Simulation summary

At the r2SCAN0 level, Ca24Mg7ScO32 (space group Fmmm) shows a unit cell volume of 3218 Å³, a number of atoms in the cell of 256 and a volume per atom of 12.57 Å³.